* C2/m Zn2V2O7(021) on R-3c LaAlO3(11-20): r2SCAN+rVV10 work of separation 1.69 J/m², shortest distance across 1.85 Å, interface dipole 1.71 eV
* film of gold(111) [Fm-3m] on gallium phosphide (111)A [F-43m], lattice match 2: r2SCAN+rVV10 (remark: this method failed a lab check: work of separation) work of separation 1.77 J/m²
* film of magnesium fluoride (100) [P4_2/mnm] on carbon(110) [Fd-3m]: r2SCAN+rVV10 work of separation 0.234 J/m², shortest distance across 2.80 Å
* film of Mg4Nb2O9(0001) [P-3c1] on bismuth oxyfluoride (001) [P4/nmm]: r2SCAN+rVV10 work of separation 0.767 J/m², shortest distance across 1.91 Å, interface dipole 0.343 eV
* interface between cobalt(0001) and molybdenum diboride (01−12): r2SCAN+rVV10 (remark: this method failed its lab check) work of separation 3.91 J/m², work of adhesion (at most twice the metal's surface energy) 3.91 J/m², contact angle 58 degrees
* film of nickel tungstate (120) [P2/c] on lead(II) oxide (100) [Pbcm]: r2SCAN+rVV10 work of separation 0.37 J/m², shortest distance across 3.01 Å, interface dipole 0.87 eV
* film of platinum monogermanide (001) [Pnma] on magnesium stannide (110) [Fm-3m]: r2SCAN+rVV10 (remark: this method failed a lab check: work of separation) work of separation 1.58 J/m²
* film of sodium(111) [Im-3m] on LaPd3(111) [Pm-3m]: r2SCAN+rVV10 work of separation 1.42 J/m², shortest distance across 2.90 Å, contact potential -1.00 eV
* film of nickel monoaluminide (111) [Pm-3m] on copper(110) [Fm-3m], lattice match 4: r2SCAN+rVV10 work of separation 3.78 J/m², shortest distance across 2.32 Å, contact potential -0.121 eV
* interface between silver(111) and scandium disilicate (110): r2SCAN+rVV10 (remark: this method failed a lab check: a work of adhesion's change between two substrates) work of separation 0.62 J/m², work of adhesion (at most twice the metal's surface energy) 0.62 J/m², contact angle 120 degrees
* interface between rhenium(0001) and TaN-terminated ditantalum nitride (10−11): r2SCAN+rVV10 work of separation 3.59 J/m², work of adhesion (at most twice the metal's surface energy) 3.59 J/m², contact angle 83 degrees, spacing 2.11 Å
* film of NaScO2(0001) [R-3m] on RbDyO2(0001) [R-3m]: r2SCAN+rVV10 work of separation 1.42 J/m², shortest distance across 2.37 Å, interface dipole 0.860 eV
* Cu3Au(111) on SiO2(0001) (quartz structure): r2SCAN+rVV10 (remark: this method failed a lab check: a work of adhesion's change between two substrates) work of separation 0.32 J/m², work of adhesion (at most twice the metal's surface energy) 0.32 J/m², contact angle 143 degrees
* film of LaCd(100) [Pm-3m] on Cu2CdSnTe4(001) [I-42m]: r2SCAN+rVV10 (remark: this method failed a lab check: work of separation) work of separation 2.43 J/m²
* film of titanium disilicide (111) [Fddd] on potassium tantalate (110) [Pm-3m]: r2SCAN+rVV10 (remark: this method failed a lab check: work of separation) work of separation 1.08 J/m²
* film of zinc telluride (111)B [F-43m] on Ag2BaSnSe4(010) [I222]: r2SCAN+rVV10 work of separation 0.412 J/m², shortest distance across 2.40 Å, interface dipole 0.981 eV